Simulation summary

formula; space group; method; result
GaScO3; No. 15; DFT (r2SCAN); "O rms vibrational amplitude per axis at 0 K 5.4 pm; O rms vibrational amplitude per axis at room temperature 7.6 pm; Sc rms vibrational amplitude per axis at 0 K 4.1 pm; Sc rms vibrational amplitude per axis at room temperature 6.7 pm; Ga rms vibrational amplitude per axis at 0 K 3.6 pm; Ga rms vibrational amplitude per axis at room temperature 6.5 pm"
NaHg2O2I; P6222; DFT (r2SCAN); "O rms vibrational amplitude per axis at 0 K 6.3 pm; O rms vibrational amplitude per axis at room temperature 13.7 pm; Na rms vibrational amplitude per axis at 0 K 7.3 pm; Na rms vibrational amplitude per axis at room temperature 15.8 pm; I rms vibrational amplitude per axis at 0 K 4.8 pm; I rms vibrational amplitude per axis at room temperature 14.7 pm"
copper zinc tin sulphide; No. 82; DFT (r2SCAN); "Sn rms vibrational amplitude per axis at 0 K 3.8 pm; Sn rms vibrational amplitude per axis at room temperature 9.0 pm"
Ag2CdSiTeS3; Cm; DFT (r2SCAN); "Si rms vibrational amplitude per axis at 0 K 5.0 pm; Si rms vibrational amplitude per axis at room temperature 10.4 pm; S rms vibrational amplitude per axis at 0 K 5.5 pm; S rms vibrational amplitude per axis at room temperature 12.6 pm; Ag rms vibrational amplitude per axis at 0 K 5.7 pm; Ag rms vibrational amplitude per axis at room temperature 18.8 pm"